First-principles data

Calculations on Hf3Ge (No. 223) with PET-OMAD-S (machine-learned potential) yield a Hill-averaged shear modulus GH of 50.50 GPa, a VRH Young's modulus of 131.6 GPa, a c11 of 218.8 GPa, a c12 of 57.64 GPa, a c44 of 36.58 GPa and a νH of 0.303.
With PET-OMAD-S (machine-learned potential), we obtain for BaGaSiH (No. 8) a Hill-averaged shear modulus GH of 36.01 GPa, a VRH Young's modulus of 86.88 GPa, a νH of 0.206, a polycrystalline longitudinal sound velocity of 4.455 km s⁻¹, a transverse sound velocity vt of the polycrystalline aggregate of 2.710 km s⁻¹ and a Debye temperature (elastic) of 328.4 K.